formula, space group, theory, remark, result
ScTaN2, R3m, r²SCAN, -, states at Fermi level with spin-orbit coupling 0.002 per eV per atom; cohesive energy with spin-orbit coupling 7.03 eV/atom
SrCaTeSe, R3m, r2SCAN+rVV10, -, rms displacement along one axis at 0 K (Sr) 0.044 Å; rms displacement along one axis at 0 K (Ca) 0.054 Å; rms displacement along one axis at 0 K (Te) 0.040 Å; rms displacement along one axis at 0 K (Se) 0.045 Å
CoO2, C2/m, r2SCAN+U+rVV10, -, field gradient Vzz (Co) 12.5 ×10²¹ V/m²; field gradient's asymmetry (Co) 0.79; quadrupole coupling size (Co) 126 MHz; highest NQR line (Co) 25.3 MHz; field gradient Vzz (O) -2.58 ×10²¹ V/m²; field gradient's asymmetry (O) 0.00
Cs2AgCrCl6, P-3m1, r2SCAN+U+rVV10, -, net magnetic moment 0.00 μB per atom
Ra2AmF8, C2/m, HSE06, -, computed band gap 3.46 eV
In0.3125Al0.6875P/GaAs on GaAs(110), -, HSE06+SOC, -, electron barrier from the first layer into the second -0.051 eV; hole barrier from the first layer into the second -0.816 eV; computed first layer's gap 2.172 eV; computed second layer's gap 1.304 eV
MgAlGe, Pnma, r²SCAN, -, states at the Fermi level per eV per atom of its element (Al 3p) 0.20; states at the Fermi level per eV per atom of its element (Ge 4s) 0.068; states at the Fermi level per eV per atom of its element (Ge 4p) 0.14
Sc3ZrN3, Cm, PBEsol, -, net magnetic moment 0.00 μB per atom
BaMgSnSb2, Cmc21, HSE06, -, computed band gap 0.00 eV
Y4TeSe5, C2/m, r2SCAN+rVV10, -, energy above hull 97 meV/atom; cohesive energy 5.35 eV/atom; density 4.88 g/cm³; formation energy with spin-orbit coupling -2.008 eV/atom
tetragonal LaCuOS(102)/cubic AlP(100) interface, -, r2SCAN+rVV10, -, work of separation 1.35 J/m²; shortest distance across 1.76 Å; interface dipole -1.45 eV
KBPO4F, Cc, r²SCAN, -, refractive indices for light polarised (at θ = 6° from z and φ = 0° from x) 1.480; refractive indices for light polarised (at θ = 84° from z and φ = 180° from x) 1.504; refractive indices for light polarised (along b) 1.510
Li2Mn3F8, P-1, r2SCAN+U, -, bulk modulus 68 GPa
amorphous Zn31.5Ga6.7Si6.7O55.1, -, r2SCAN with HSE06's shift, a learned potential made the glass, refractive index at 633 nm 1.865
2D heterostructure ZrSSe/Mo0.25W0.75Te2, -, HSE06 with r2SCAN's spin-orbit shift, "unreliable, as it has next to no gap", computed lower sheet's gap 1.22 eV; computed upper sheet's gap 1.38 eV
Zr5Sn4, P63/mcm, r2SCAN+rVV10, -, computed band gap 0.00 eV